Computed values

With r2SCAN+rVV10, we obtain for hexagonal MoP(101̄1) grown on hexagonal MgB₂(101̄1) a work of separation of 3.04 J m-2, a shortest interatomic distance across the interface of 2.11 Å and a work function difference (MoP minus MgB₂) of 0.95 eV. With r2SCAN+rVV10, we obtain for hexagonal Er(101̄0) grown on cubic MgIn₂S₄(100) (remark: this method failed a lab check: work of separation) a work of separation of 2.98 J m-2. Calculations on trigonal Pr₂O₂S(0001) grown on rhombohedral CuInO₂(011̄2) with r2SCAN+rVV10 yield a work of separation of 1.26 J m-2, a shortest interatomic distance across the interface of 2.23 Å and an interface dipole (ID) of -0.664 eV. Calculations on cubic CaTe(100) grown on cubic YPtSb(110) with r2SCAN+rVV10 yield a work of separation of 0.681 J m-2, a shortest interatomic distance across the interface of 3.01 Å and an interface dipole (ID) of -0.106 eV. With r2SCAN+rVV10, we obtain for Fm-3m VN(100) on Cmcm Fe3Al2Si4(001) a work of separation of 2.30 J m-2, a shortest interatomic distance across the interface of 1.87 Å and a work function difference (VN minus Fe₃Al₂Si₄) of -0.247 eV. Calculations on tetragonal NdOBr(001) grown on tetragonal MgGeAs₂(100) with r2SCAN+rVV10 yield a work of separation of 0.338 J m-2, a shortest interatomic distance across the interface of 2.98 Å and an interface dipole (ID) of -0.113 eV. With r2SCAN+rVV10, we obtain for tetragonal LaSF(001) grown on cubic BaO(100) a work of separation of 0.534 J m-2, a shortest interatomic distance across the interface of 3.26 Å and an interface dipole (ID) of 1.41 eV. Calculations on Pb(001) on OsB2(110) (ruthenium diboride structure) with r2SCAN+rVV10 yield a work of separation of 1.50 J m-2, a contact angle θ of 0 deg and an interface spacing of 2.29 Å. Calculations on cubic CeO₂(111) grown on trigonal MgBe₂N₂(0001) with r2SCAN+rVV10 yield a work of separation of 0.801 J m-2, a shortest interatomic distance across the interface of 1.62 Å and an interface dipole (ID) of -0.206 eV. Calculations on I4/mmm TiAl3(001) on P42/mnm MnO2(100) with r2SCAN+rVV10 (remark: this method failed a lab check: work of separation) yield a work of separation of 3.51 J m-2. Calculations on hexagonal NbSe₂(0001) grown on hexagonal Ti(0001) with r2SCAN+rVV10 yield a work of separation of 3.01 J m-2, a shortest interatomic distance across the interface of 2.47 Å and a work function difference (NbSe₂ minus Ti) of 1.04 eV. With r2SCAN+rVV10, we obtain for Re(0001) on ZrSiO4(101) (zircon structure) (remark: this method failed a lab check: a work of adhesion's change between two substrates) a work of separation of 1.25 J m-2, an interfacial work of adhesion (bounded above by 2γ of the metal) of 1.25 J m-2 and a contact angle θ of 128 deg. Calculations on orthorhombic ZnCl₂(100) grown on trigonal SnS₂(0001) with r2SCAN+rVV10 yield a work of separation of 0.31 J m-2, a shortest interatomic distance across the interface of 2.48 Å and an interface dipole (ID) of 1.45 eV. Calculations on TaN(101̄0) (P6̄2m) grown on hexagonal Ba₄Ta₂O₉(0001) with r2SCAN+rVV10 (remark: this method failed a lab check: work of separation) yield a work of separation of 2.08 J m-2. Calculations on cubic ZrO₂(110) grown on rhombohedral RhF₃(101̄4) with r2SCAN+rVV10 yield a work of separation of 3.17 J m-2, a shortest interatomic distance across the interface of 2.02 Å and an interface dipole (ID) of -2.83 eV. Calculations on the K(110)/MoSi₂(110) (molybdenum disilicide type) interface with r2SCAN+rVV10 yield a work of separation of 0.84 J m-2, an interfacial work of adhesion (bounded above by 2γ of the metal) of 0.26 J m-2, a contact angle θ of 0 deg and an interface spacing of 2.91 Å.